N12 predicts that Hf<sub>5</sub>In<sub>2</sub>N<sub>3</sub> (space group R-3m) has a conventional cell volume (hexagonal axes) of 457.0 Å³, a number of formula units Z of 3 and a volume per atom of 15.23 Å³. r2SCAN gives Be<sub>2</sub>GeLi<sub>4</sub>Si (space group P-6m2) a conventional cell volume of 113.1 Å³ and a number of formula units Z of 1. PET-OMat-S (machine-learned potential) gives NiCuAl4 (space group C2/m) a conventional cell volume of 166.8 Å³ and a number of atoms in the cell of 12. SevenNet-l3i5 (machine-learned potential) predicts that MgCoZn4O6 (space group P3) has a conventional cell volume of 148.7 Å³ and a number of atoms in the cell of 12. r2SCAN predicts that SbZr<sub>3</sub> (space group I-4) has a conventional cell volume of 743.0 Å³ and a number of formula units Z of 8. PBEsol gives chalcopyrite cadmium germanium phosphide (space group I-42d) a conventional cell volume (Z = 4) of 353.9 Å³. PBEsol predicts that tetragonal perovskite PTO has a conventional cell volume (Z = 1) of 63.50 Å³. r2SCAN gives thortveitite-type cadmium pyrovanadate a conventional cell volume of 309.3 Å³, a number of atoms in the cell of 22 and a volume per atom of 14.06 Å³. r2SCANh predicts that AuBi<sub>8</sub>O<sub>48</sub>Sc<sub>7</sub>Sr<sub>16</sub> (space group P-1) has a conventional cell volume of 1101 Å³ and a number of atoms in the cell of 80. r2SCAN+rVV10 predicts that C<sub>12</sub>H<sub>14</sub>N<sub>2</sub>O<sub>7</sub>S (space group P-1) has a conventional cell volume of 661.0 Å³, a number of formula units Z of 2 and a volume per atom of 9.180 Å³. r2SCAN predicts that Au<sub>3</sub>Mn (space group P6<sub>3</sub>/mmc) has a conventional cell volume of 136.2 Å³, a number of formula units Z of 2 and a volume per atom of 17.03 Å³. PBEsol predicts that Ir<sub>2</sub>VZn (space group P4/mmm) has a conventional cell volume (4 atoms) of 54.15 Å³. HSE06 gives As<sub>2</sub>Cs<sub>3</sub>K<sub>3</sub> (space group R-3m) a conventional cell volume (hexagonal axes, 24 atoms) of 1266 Å³. PBEsol gives MnPb<sub>4</sub>S<sub>2</sub>Te<sub>3</sub> (space group I4mm) a conventional cell volume (Z = 2) of 571.6 Å³. HSE06 gives AlGaLi<sub>2</sub>S<sub>2</sub>Se<sub>2</sub> (space group C2) a conventional cell volume (16 atoms) of 339.6 Å³. r2SCAN gives K<sub>3</sub>O<sub>6</sub>Pm<sub>2</sub>Sm (space group C2/m) a conventional cell volume of 414.7 Å³, a number of atoms in the cell of 24 and a volume per atom of 17.28 Å³.